Simulation summary

| Compound | Symmetry | Functional | Result |
|---|---|---|---|
| orthorhombic ScMo$_2$Al$_2$In$_2$ | Imm2 | DFT (LDA) | cell volume (Z = 2) 245.2 Å³ |
| trigonal InGa$_5$AsSb$_5$ | P3m1 | OFR2 | cell volume (Z = 1) 338.6 Å³ |
| V8Mn2Fe | C2/m | DFT (r2SCAN) | cell volume 274.3 Å³; number of formula units Z 2 |
| rhombohedral KTlBr$_2$ | R$\bar{3}$m | SOGGA11-X | cell volume (hexagonal axes) 453.5 Å³; number of formula units Z 3 |
| ZrPtIn | F-43m | DFT (r2SCAN) | cell volume (12 atoms) 263.8 Å³ |
| rhombohedral Ga$_6$AlN$_3$As$_4$ | R3m | DFT (r2SCAN) | cell volume (hexagonal axes, 42 atoms) 738.4 Å³ |
| tetragonal KRbLi$_2$Te$_2$ | P4mm | r2SCAN+D3(BJ) | cell volume 182.6 Å³; number of formula units Z 1; volume per atom 30.44 Å³ |
| monoclinic Ta$_2$NbTe$_6$ | C2/m | r2SCAN+rVV10 | cell volume 481.7 Å³; number of atoms in the cell 18 |
| rhombohedral FePtNi$_2$ | R$\bar{3}$m | EAM (force field) | cell volume (hexagonal axes, Z = 3) 143.4 Å³ |
| orthorhombic ScTiCo$_2$Si$_2$ | Pmn2$_1$ | DFT (r2SCAN) | cell volume (Z = 2) 165.2 Å³ |
| rhombohedral MgY$_2$SnO$_6$ | R$\bar{3}$ | DFT-PBEsol | cell volume (hexagonal axes, Z = 3) 374.6 Å³ |
| tetragonal BaMgTiSe$_4$ | P4/nbm | DFT (r2SCAN) | cell volume (14 atoms) 442.5 Å³ |
| rhombohedral Sc$_4$NiCu$_2$Ga | R$\bar{3}$m | DFT (r2SCAN) | cell volume (hexagonal axes, Z = 3) 409.0 Å³ |
| Cu3In3SeS5 | P31m | DFT-PBEsol | cell volume (Z = 1) 255.9 Å³; volume per atom 21.32 Å³ |
| tetragonal Ba$_2$BiTaO$_6$ | P4/mmm | SevenNet-0 (machine-learned potential) | cell volume (10 atoms) 163.0 Å³; volume per atom 16.30 Å³ |
| rhombohedral BeCuAs | R$\bar{3}$m | PET-OMAD-S (machine-learned potential) | cell volume (hexagonal axes) 249.2 Å³; number of formula units Z 6 |
| monoclinic In2AlBi3 | Cm, No. 8 | DFT (r2SCAN) | cell volume 345.8 Å³; number of atoms in the cell 12 |
| ordered Hf$_{0.5}$Zr$_{0.5}$O$_2$ | P2$_1$ | MACE-MPA-0 (machine-learned potential) | cell volume 144.4 Å³; number of atoms in the cell 12; volume per atom 12.04 Å³ |
| tetragonal Zr$_2$WSi$_2$ | P4/mbm | TM | cell volume (10 atoms) 168.0 Å³ |
| rhombohedral LiCa$_3$PtO$_6$ | R$\bar{3}$c | DFT (r2SCAN) | cell volume (hexagonal axes) 790.7 Å³; number of atoms in the cell 66 |
| tetragonal Ti$_3$SnS$_8$ | P$\bar{4}$m2 | SevenNet-0 (machine-learned potential) | cell volume 228.3 Å³; number of atoms in the cell 12 |
| rhombohedral Cs$_2$LaMg$_3$F$_{12}$ | R$\bar{3}$m | DFT (r2SCAN) | cell volume (hexagonal axes) 864.5 Å³; number of formula units Z 3 |
| rhombohedral YAuSe$_2$ | R$\bar{3}$m | DFT (r2SCAN) | cell volume (hexagonal axes, Z = 3) 364.1 Å³; volume per atom 30.34 Å³ |
| C15 MgCu$_2$ | - | DFT (r2SCAN) | cell volume 336.7 Å³; number of atoms in the cell 24; volume per atom 14.03 Å³ |
| hexagonal WSeTe | P$\bar{6}$m2 | PBE+D3(BJ) | cell volume (6 atoms) 131.8 Å³ |
| Zr3Si3N8 | R-3m | MACE-MPA-0 (machine-learned potential) | cell volume (hexagonal axes, 42 atoms) 468.7 Å³; volume per atom 11.16 Å³ |
| tetragonal K$_2$MgZnF$_6$ | P4/mmm | DFT (r2SCAN) | cell volume 129.4 Å³; number of formula units Z 1 |
| tetragonal ordered Ta$_{1.5}$Nb$_{0.5}$Mo | P4/mmm | MACE-MPA-0 (machine-learned potential) | cell volume 104.2 Å³; number of atoms in the cell 6 |
| triclinic cupric oxide | P$\bar{1}$ | r2SCAN+U+rVV10 | cell volume (20 atoms) 196.0 Å³ |
| monoclinic WO3 | P21/c | LAK | cell volume 432.3 Å³; number of atoms in the cell 32; volume per atom 13.51 Å³ |
| fcc copper | - | DFT-PBEsol | cell volume 45.30 Å³; number of atoms in the cell 4 |
| 2H-SiC | P63mc | DFT (r2SCAN) | cell volume 41.31 Å³; number of formula units Z 2; volume per atom 10.33 Å³ |